Calculated properties

| compound | space group | theory | electronic DOS in a window of about ±0.2 eV centered on the Fermi energy [states/eV per atom] |
|---|---|---|---|
| hexagonal LaZnAs | P6$_{3}$/mmc | optB88-vdW | 0.344 |